According to DFT-HSE06, a Ca-site vacancy in Ca4LaO(BO3)3 (Cm) (Wyck. 4b, frac. coords. 0.13 0.32 0.34) has an E(-1/-2) - E_VBM of 1.22 eV and an E_CBM - E(-1/-2) of 4.84 eV.

According to DFT-HSE06, N on O's site in Na2CaZrSi2O7F2 (P21/c) (site 4e at 0.13 0.65 0.84) has an E(+1/0) - E_VBM of 1.21 eV, an E_CBM - E(+1/0) of 5.53 eV, an E(0/-1) - E_VBM of 2.41 eV and an E_CBM - E(0/-1) of 4.32 eV.

At the DD-RSH-CAM level, interstitial O in MgSO4·H2O (C2/c) shows an E(+2/+1) - E_VBM of 2.91 eV, an E_CBM - E(+2/+1) of 7.89 eV, an E(+1/0) - E_VBM of 3.10 eV, an E_CBM - E(+1/0) of 7.70 eV, an E(0/-1) - E_VBM of 5.74 eV and an E_CBM - E(0/-1) of 5.06 eV.

At the DFT-HSE06 level, Eu on the Sr site in SrBe2N2 (I4/mcm) shows an E(+1/0) - E_VBM of 1.35 eV and an E_CBM - E(+1/0) of 1.71 eV.

According to r²SCAN with HSE06 band edges, an interstitial H atom in AgBiF4 (P4/mmm) has an E(+1/-1) - E_VBM of 2.95 eV.

According to r²SCAN with HSE06 band edges, a native Tl interstitial in Tl3BS3 (P21/m) (remark: From another starting structure this defect rearranged the whole cell, so a lower form exists, its energies are upper limits, and its levels may be wrong) has an E(+1/0) - E_VBM of 1.50 eV and an E_CBM - E(+1/0) of 0.25 eV.

According to r²SCAN with HSE06 band edges, interstitial Sc in ScVO4 (Cmcm) (remark: further charges may be stable) has an E(+3/+2) - E_VBM of 2.99 eV, an E_CBM - E(+3/+2) of 1.64 eV, an E(+2/+1) - E_VBM of 3.41 eV, an E_CBM - E(+2/+1) of 1.22 eV and an E(+1/0) - E_VBM of 3.98 eV.

According to r²SCAN+rVV10 with HSE06 band edges, O on As's site in In2AlAs3 (I-4m2) (site 4f at 0 0.5 0.57) has an E(+1/-1) - E_VBM of 0.64 eV and an E_CBM - E(+1/-1) of 0.48 eV.